DFT results

## monoclinic Na₂Al₂Te₃S (C2)
r2SCAN+rVV10 shifted to the HSE06 gap results
onset of direct absorption at 1 per μm: 3.61 eV
theoretical onset above band gap: 0.41 eV
onset of direct absorption at 10 per μm: 3.89 eV
direct absorption at 589 nm: 0.00 per μm
efficiency of an ideal solar cell 0.5 μm thick by direct absorption: 1.3 %